DFT results

Hf2Sn2Te3S5 (P1) / HSE12s / calculated band gap 0.2 eV
Sc2Co (I4/mcm) / r2SCAN / width of hyperbolic range 0.00 eV / mean interband ε2 from 800 to 2500 nm 35
RuPS (P21/c), (010) surface, ending in PS over 2 Ru, from the bulk band edges / HSE06 / surface ionization energy 5.7 eV
Ba2S3 (I41md) / HSE06 / calculated least direct gap 2.57 eV
Ni3Sb/Si (001) Schottky contact / r2SCAN with HSE06 band edges (remark: this method failed its lab check) / electron barrier 0.53 eV / hole barrier 0.59 eV
monoclinic Co2Ni2Pt (C2/m, no. 12) / r2SCAN / log moment slope with log volume 0.48 / hydrostatic bulk modulus 215 GPa
orthorhombic Mg2RhB6 (Pbam, no. 55) / r2SCAN / plasma frequency 1.24 eV / rms Fermi velocity 2.85 ×10⁵ m/s / resistivity times mean free path 94.8 ×10⁻¹⁶ Ω m² / lowest plasma frequency 1.05 eV / highest plasma frequency 1.34 eV / resistivity times mean free path along best axis 81.1 ×10⁻¹⁶ Ω m²
Ag2GeTe3 (Cmc21), electrons / HSE06 + SOC / Seebeck coefficient at 900 K (doping 1e+18 per cm³) -113 μV/K / Seebeck coefficient at 900 K (doping 1e+19 per cm³) -327 μV/K / Seebeck coefficient at 900 K (doping 1e+20 per cm³) -228 μV/K / Seebeck coefficient at 900 K (doping 1e+21 per cm³) -97 μV/K
tetragonal La4MgIn3 (I4/mmm, no. 139) / r2SCAN / elastic constant (C11) 84.4 GPa / elastic constant (C12) 11.6 GPa / elastic constant (C13) 42.8 GPa / elastic constant (C33) 56.2 GPa / elastic constant (C44) 38.7 GPa / elastic constant (C66) 10.2 GPa
trigonal ordered Ga0.5Al1.5NP (P3m1, no. 156) / PBEsol / elastic constant C44 42.66 GPa / Poisson's ratio (Hill average) 0.303 / Vickers hardness (empirical estimate) 7.826 GPa / longitudinal speed of sound in a polycrystal 7.484 km/s / transverse speed of sound in a polycrystal 3.980 km/s / elastic Debye temperature 533.7 K
AcIn(PO4)2 (P-3) / r2SCAN / field gradient Vzz (P) -0.56 ×10²¹ V/m² / field gradient's asymmetry (P) 0.00
monoclinic Y3AgZn3 (C2/m, no. 12) / r2SCAN / plasma frequency 2.99 eV / rms Fermi velocity 3.07 ×10⁵ m/s / resistivity times mean free path 18.8 ×10⁻¹⁶ Ω m² / lowest plasma frequency 1.94 eV / highest plasma frequency 4.15 eV / resistivity times mean free path along best axis 10.2 ×10⁻¹⁶ Ω m²